First-principles data

With derived from perturbation theory for the dielectric response (r2SCAN), we obtain for CaBi₂Te₄ (No. 166) a largest principal refractive index of 3.93 and a mean Born charge of Bi of 4.79 e.